Calculated properties

Compound; Theory; Remark; Result
MgSiN2(010) (Pna2_1)/GeAsSe(001) (Pnna) interface; r²SCAN+rVV10; -; "work of separation 0.533 J/m²; shortest distance across 2.69 Å; interface dipole 0.336 eV"
P63/m Nb3Te4(10-10) on I4/mmm WSi2(001); r²SCAN+rVV10; -; "work of separation 1.68 J/m²; shortest distance across 2.45 Å; contact potential -1.00 eV"
KMgF3(110)–Bi(0001) interface; r²SCAN+rVV10; this method failed a lab check: a work of adhesion's change between two substrates; "work of separation 0.230 J/m²; work of adhesion (at most twice the metal's surface energy) 0.233 J/m²; contact angle 105 degrees"
BaAgP(11-20) (P6_3/mmc)/Li3As(10-10) (P6_3/mmc) interface; r²SCAN+rVV10; -; "work of separation 1.20 J/m²; shortest distance across 2.44 Å; interface dipole 0.358 eV"
NdS(100) (Fm-3m)/AuSn4(010) (Ccce) interface; r²SCAN+rVV10; -; "work of separation 1.26 J/m²; shortest distance across 3.21 Å; contact potential -2.06 eV"
P212121 As2O5(110) on P21 Te2O5(10-1), fit 2; r²SCAN+rVV10; -; "work of separation 0.852 J/m²; shortest distance across 1.73 Å; interface dipole 0.966 eV"
polar orthorhombic hafnia-structured ZrO2(100)–Cr(110) interface; r²SCAN+rVV10; this method failed a lab check: a work of adhesion's change between two substrates; "work of separation 2.20 J/m²; work of adhesion (at most twice the metal's surface energy) 2.20 J/m²; contact angle 107 degrees"
MgAl2O4(001)–Au(111) interface; r²SCAN+rVV10; this method failed a lab check: a work of adhesion's change between two substrates; "work of separation 0.68 J/m²; work of adhesion (at most twice the metal's surface energy) 0.68 J/m²; contact angle 116 degrees"
Ga2AsP(100) (P-4m2) [zincblende (110)]/La2GeI2(0001) (R-3m) interface; r²SCAN+rVV10; -; "work of separation 0.22 J/m²; shortest distance across 3.66 Å; interface dipole 0.25 eV"
R-3c Zr3O(10-11) on Pm-3m YMg(110); r²SCAN+rVV10; -; "work of separation 2.38 J/m²; shortest distance across 2.39 Å; contact potential -0.50 eV"
ScAs(100) (Fm-3m)/YScO3(001) (Pnma) interface; r²SCAN+rVV10; this method failed a lab check: work of separation; work of separation 1.36 J/m²
Fm-3m SrCl2(111) on P4/nmm LaOF(101); r²SCAN+rVV10; -; "work of separation 0.346 J/m²; shortest distance across 2.49 Å; interface dipole 0.698 eV"
CoSi(110) (P2_13)/Cu3Au(110) (Pm-3m) interface; r²SCAN+rVV10; -; "work of separation 2.89 J/m²; shortest distance across 2.26 Å; contact potential 0.55 eV"
Ir2Si(010) (Pnma)/Te(10-10) (P3_121) interface; r²SCAN+rVV10; this method failed a lab check: work of separation; work of separation 2.02 J/m²
Ni2Si(001) (Pnma)/BaBiO3(111) (C2/m) interface; r²SCAN+rVV10; this method failed a lab check: work of separation; work of separation 3.17 J/m²
Pm-3m Cu3Au(100) on P4/mmm Ca3BN3(110); r²SCAN+rVV10; this method failed a lab check: work of separation; work of separation 1.49 J/m²